formula, symmetry, method, result
Fe4Pd3Pt2, Imm2, MACE-MPA-0 (machine-learned potential), volume 14.3 Å³/atom
Mg8Pt2Bi3, Cmmm, hybrid DFT (HSE06), density of states within about 0.4 eV of the Fermi level 0.250 states/eV per atom